Formula, Space group, Case, Method, Lowest direct HSE06+G0W0 bandgap [eV], G0W0 offset of the lowest direct gap above the band gap (HSE06 starting point) [eV]
half-Heusler LiCaAs, -, start: HSE06, G0W0@HSE06, 3.48, 0.39
Ba5Bi2O9(O2), #38, -, G0W0@HSE06, 3.89, 0.02
K2AgBi, #63, start: HSE06, G0W0@HSE06, 2.09, 0.28
Cs2S, #194, -, G0W0@HSE06, 4.44, 0.08
KPtTlH6, #216, start: HSE06, G0W0@HSE06, 4.70, 0.16
Sc2CF2, #166, start: HSE06, G0W0@HSE06, 2.84, 0.48
Sr3AsCl3, #221, -, G0W0@HSE06, 3.68, 0.00
Na3NCl6, #2, start: HSE06, G0W0@HSE06, 6.55, 0.02